Simulation summary

cubic ordered Hf1.5Ti0.5Ni (space group Fd-3m) by r²SCAN → charge-current spin polarization P_j (majority spin positive) 0.00 %, smallest unscreened plasma frequency for any polarisation direction 2.21 eV, largest principal plasma frequency 2.21 eV, ρλ 23.7 10⁻¹⁶ Ω m², resistivity times electron mean free path along the axis where the product is smallest 23.7 10⁻¹⁶ Ω m², ρλ along the worst axis 23.7 10⁻¹⁶ Ω m²
orthorhombic intermetallic MgIr3 (space group Cmmm) by r²SCAN → volume 14.4 Å3/atom
orthorhombic Bi4O4Se3 (space group Amm2) by r2SCAN + SOC (remark: The undoped crystal's own electrons and holes change the coefficient by 10 μV/K or more up to 10¹⁹ per cm³ at 600 K and up to 10¹⁹ at 900 K, and the second set's often at heavier doping and lower temperature too. Those values hang on the gap, and on giving electrons and holes the same relaxation time. r2SCAN usually makes a gap too narrow. HSE06 gives these bands a gap of 0.71 eV) → undoped conductivity σ along lattice vector c divided by scattering time τ at room temperature 0.00067 ×10¹⁸ per Ω m s, undoped conductivity σ along lattice vector c divided by scattering time τ at 600 K 0.061 ×10¹⁸ per Ω m s, undoped conductivity σ along lattice vector c divided by scattering time τ at 900 K 0.30 ×10¹⁸ per Ω m s
monoclinic PbSc4AsTe2 (space group P2/m) by OFR2 → density of states within about 0.2 eV of the Fermi energy 0.377 states/eV per atom
YScCSe (space group P-6m2) by r²SCAN → spectral reflectance R(λ) at 450 nm 33 %, spectral reflectance R(λ) at 550 nm 39 %, spectral reflectance R(λ) at 633 nm 38 %, spectral reflectance R(λ) at 650 nm 38 %
monoclinic LuYH2O2S2 (space group Pm), biaxial ε_∥ = -1.2%, (001) plane by GGA-PBEsol → onset of the high-absorption region (α ≥ 10/μm) 3.501 eV, reflectivity R(λ = 589 nm) 18.91 %, n at 589 nm 2.539, extinction coefficient at 589 nm 0.000, n at 193 nm 2.189, extinction coefficient at 193 nm 1.455
NiTeO4 (space group Imma), at 300 K by r2SCAN+U → median v_g (heat carriers, lowest-κ direction) 2.2 km s⁻¹, median lifetime of phonons carrying heat along the worst-conducting direction 17 ps
monoclinic Fe2Zn3GeS8 (space group Pc), (110) slab by r²SCAN → γ_surf 0.51 J/m2
hexagonal thorium copper silicide (Th2CuSi3) (space group P-6m2) by r²SCAN → enthalpy of formation -0.72 eV per atom
Na4Cu2TiSnO8 (space group P-1) by r2SCAN+U → crystal density 4.85 g/cm³, energy above the convex hull of competing phases 44 meV atom⁻¹
monoclinic lithium mercury palladium fluoride (LiHgPd2F8) (space group C2/m) by r²SCAN → average atomic basin volume of lithium from Bader analysis 3.2 Å^3, average atomic basin volume of mercury from Bader analysis 18.2 Å^3, average atomic basin volume of palladium from Bader analysis 14.5 Å^3, average atomic basin volume of fluorine from Bader analysis 13.8 Å^3
rhombohedral barium gold silicide (Ba8Au3Si43) (space group R32) by r²SCAN → ⟨q_Bader⟩(Ba) 1.31 e, ⟨q_Bader⟩(Au) -1.20 e, ⟨q_Bader⟩(Si) -0.16 e
interface between TiSi and Si(001), with segregated C by r²SCAN → interface energy per unit area 1.56 J/m2
CuAu-ordered copper gallium diselenide, temperature: 300, mass of: Ga, mass: 27.0 by Boltzmann equation in r2SCAN, with Ga's mass set to 27 → r2SCAN Boltzmann-transport lattice thermal conductivity κ_lat at room temperature, averaged over x, y and z, with the mass of one element artificially changed 9.55 W/m·K, maximum directional κ_L at room temperature from the r2SCAN phonon Boltzmann transport equation with one element's mass modified 10.61 W/m·K, κ_lat along the lowest-conductivity axis (T = 300 K, BTE, r²SCAN, mass of one atomic species changed) 7.43 W/m·K, r2SCAN-BTE phonon thermal conductivity anisotropy factor (highest/lowest direction) at room temperature after changing the atomic mass of one element 1.43, r2SCAN BTE isotope-pure κ_ph at room temperature, averaged over directions, with one element assigned a different mass 9.79 W/m·K, mean phonon Γ/ω at room temperature (r2SCAN BTE, atomic mass of one species altered) 1.40 %
orthorhombic lanthanum platinum silicide (La5Pt2Si2) (space group Cmce) by r²SCAN (remark: elastically unstable) → crystal density 7.72 g/cm³
rhombohedral ordered In0.5Ga0.5O (space group R32), (10-17) slab by r²SCAN → γ_surf 0.60 J/m2
tetragonal ordered Mg0.8Zn0.2In (space group P4/mmm) by r²SCAN → Im ε_inter at ħω = 0.5 eV 117, Im ε_inter at ħω = 0.75 eV 39, Im ε_inter at ħω = 1 eV 39, Im ε_inter at ħω = 1.25 eV 36, Im ε_inter at ħω = 1.5 eV 28, Im ε_inter at ħω = 2 eV 25
TiVNi6 (space group Cmmm) by HISS → density of states within about 0.2 eV of the Fermi energy 0.303 states/eV per atom
K2NaInSb2 (space group Cmce) by r²SCAN → r2SCAN band gap without spin-orbit coupling 1.12 eV
monoclinic tin tungsten fluoride (SnWF6) (space group C2/c) by r2SCAN+U shifted to the HSE06 gap → refractive index along the b axis at 589 nm 1.74, n (λ = 589 nm, E at 45° to c) 1.76, real part of the refractive index at 589 nm with the electric field 32° off the a axis 1.84
monoclinic intermetallic CaCu2Sn2 (space group C2/m) by r²SCAN → shear modulus μ 31 GPa, tensile modulus 82 GPa
BaSc2Sb2O (space group P4/mmm) by r2SCAN+rVV10 → barium 5d density of states at the Fermi energy per eV per barium atom 0.068, scandium 3d density of states at the Fermi energy per eV per scandium atom 0.23, antimony 5s density of states at the Fermi energy per eV per antimony atom 0.004, antimony 5p density of states at the Fermi energy per eV per antimony atom 0.16, oxygen 2p density of states at the Fermi energy per eV per oxygen atom 0.021
Ir(111) (Fm-3m)/CaGe2O5(010) (P-1) Schottky contact by r2SCAN+rVV10 with HSE06 band edges (remark: this method failed a lab check: a barrier's change between two metals on one substrate) → electron barrier height 0.784 eV, hole barrier height 3.89 eV
Pm-3m CoAl(110) on P63mc CdSe(11-20) by r2SCAN+rVV10 (remark: this method failed a lab check: work of separation) → work of separation 1.45 J/m2
tetragonal Ca11Si4O18S (space group I4/mmm), n-type conduction by r2SCAN + SOC → Seebeck coefficient (1e+18 cm⁻³ doping, 300 K) -397 uV/K, Seebeck coefficient (1e+19 cm⁻³ doping, 300 K) -208 uV/K, Seebeck coefficient (1e+20 cm⁻³ doping, 300 K) -66 uV/K
Cu3NiSe4 (space group I-42m) by r²SCAN → electric field gradient V_zz at Ni -1.46 ×10²¹ V/m², EFG asymmetry (Ni) 0.91, magnitude of C_Q(Ni) 5.70 MHz, highest pure quadrupole resonance frequency of nickel 3.22 MHz, electric field gradient V_zz at Se 5.02 ×10²¹ V/m², EFG asymmetry (Se) 0.15
NdPtGe2 (space group Immm) by r²SCAN → plasma frequency 3.39 eV, v_F,rms 5.44 ×10⁵ m/s, product of resistivity and mean free path 25.3 ×10⁻¹⁶ Ω m², smallest principal plasma frequency 2.46 eV, ω_p,max 4.01 eV, electrical resistivity times electron mean free path (ρ·λ) for transport along the best axis 19.1 ×10⁻¹⁶ Ω m²
rhombohedral K2MnSe2O6 (space group R-3m), 300 K by r2SCAN+U → a-axis κ_ph within one 100 nm crystallite 1.6 W/m·K, lattice contribution to the thermal conductivity along b within one grain of size 100 nm 1.6 W/m·K, c-axis κ_ph within one 100 nm crystallite 0.81 W/m·K
cadmium germanium phosphide chalcopyrite by LAK → enthalpy of formation -0.22 eV per atom; vs measured: formation enthalpy -97.2 kJ/mol
MoP(0001) (P-6m2)/CuGaTe2(110) (I-42d) stack by r2SCAN+rVV10 (remark: this method failed a lab check: work of separation) → work of separation 2.79 J/m2
CoPS3 (space group C2/m) by B3LYP (remark: it relaxed far from the starting structure) → calculated minimum vertical gap between the valence and conduction bands 2.99 eV
tetragonal intermetallic MgZr4Ag (space group P4/mmm) by r²SCAN → Im ε_inter at ħω = 0.5 eV 57, Im ε_inter at ħω = 0.75 eV 47, Im ε_inter at ħω = 1 eV 35, Im ε_inter at ħω = 1.25 eV 35, Im ε_inter at ħω = 1.5 eV 33, Im ε_inter at ħω = 2 eV 21